Crystal	Space group	Method	Remark	Result
FeMoF5	C2/c	r²SCAN+U	-	electrons per atom (filled shells, Fe 3d) 6.1; band centre from the valence band top (filled shells, Fe 3d) -3.30 eV; electrons per atom (filled shells, Mo 4d) 3.8; band centre from the valence band top (filled shells, Mo 4d) -3.20 eV; electrons per atom (filled shells, F 2p) 5.7; band centre from the valence band top (filled shells, F 2p) -5.29 eV
TiAl3 contact on Ga2AsSb(110)	-	r²SCAN with HSE06 band edges	this method failed its lab check	electron barrier 0.09 eV; hole barrier 0.32 eV